- Sc4Zr2C3S3 (space group C2/c, No. 15): r2SCAN meta-GGA convex hull distance ΔE_hull 26 meV per atom, cohesive energy of the solid 6.49 eV per atom, N(EF) 0.29 per eV per atom, bare linear specific-heat coefficient γb 8.2 mJ/(mol K²), crystallographic density Dx 4.45 g cm⁻³